Computed values

crystal & symmetry & system & theory & remark & result \\
\hline
hexagonal Al$_2$Cs$_3$F$_9$ & P6$_3$/mmc, no. 194 & - & r2SCAN meta-GGA & - & electric field gradient (EFG) V$_{zz}$ at aluminum nuclei 0.88 ×10²¹ V/m²; asymmetry parameter of the electric field gradient at Al 0.00; magnitude of C$_Q$(Al) 3.10 MHz; max. NQR freq. (Al) 0.931 MHz \\
InP & - & P vacancy (V$_{P}$) & DD-RSH-CAM & further charges may be stable & transition level (-1/+1) above E$_v$ 1.14 eV; transition level (-1/+1) below E$_c$ 0.31 eV \\
orthorhombic Al$_6$Au$_2$Pt & Immm, no. 71 & - & r2SCAN meta-GGA & - & electronic density of states at the Fermi level N(E$_F$) 0.32 per eV per atom \\
La2Pd4Pt2Al & C2/m & +1.2% uniaxial strain along [001] & r²SCAN-L & - & density of states N(E) averaged over approximately E$_F$ ± 0.2 eV 0.378 states/eV per atom \\
Zr5IrTe3 & C2/m & - & r2SCAN meta-GGA & - & shear modulus μ 37 GPa; E-modulus 97 GPa \\
orthorhombic ordered LaP$_{0.2}$As$_{0.8}$ & Immm, no. 71 & - & DFT (PBEsol) & - & volume 28.1 A^3/atom \\
rhombohedral GeTiSe$_3$ & R$\bar{3}$, no. 148 & - & DFT-LDA & doubtful & largest local magnetic moment (spin contribution) 0.000 Bohr magnetons \\
cubic Cu$_4$RhNb & F$\bar{4}$3m, no. 216 & - & r2SCAN meta-GGA & - & nearest-neighbour Cu–Cu distance 2.37 Å; minimum Nb–Cu interatomic distance 2.79 Å; minimum Rh–Cu interatomic distance 2.79 Å \\
HgGe2Br4 & Cm & - & r²SCAN+rVV10 & - & volume 31.8 A^3/atom \\
rhombohedral Ru$_6$Rh & R$\bar{3}$m, no. 166 & - & HSE06 hybrid DFT & - & volume 13.3 A^3/atom \\
tetragonal BiPd$_5$As & P4/mmm, no. 123 & - & r2SCAN meta-GGA & - & incompressibility 140 GPa \\
tetragonal Ta$_2$CoO$_6$ & P4$_2$/mnm, no. 136 & - & r²SCAN+U and HSE06 & - & highest polar longitudinal optical phonon frequency 877 cm-1 \\